r²SCAN predicts that InPd [P6_3/mmc, #194] has a near-Fermi-level density of states (DOS, window half-width ≈ 0.2 eV) of 0.351 states/eV per atom, an average Fermi velocity of 8.993 10⁵ m/s, a ħω_p (directional average) of 7.103 eV, a Drude plasma frequency for light polarized in the basal plane of 7.881 eV, a Drude plasma frequency for light polarized along c of 5.208 eV and a ρ × λ (directional average) of 10.98 10⁻¹⁶ Ω m².